First-principles data

formula, symmetry, functional, n-type pinning energy below the conduction band minimum [eV]
In1 La3 O6, "Cmc21, orthorhombic", r2SCAN with HSE06 band edges, 0.50